Calculated properties

monoclinic Ag2HgGeTeS3 [Cm] by r²SCAN and r²SCAN+rVV10 → wavenumber of the highest-lying longitudinal polar phonon 394 1/cm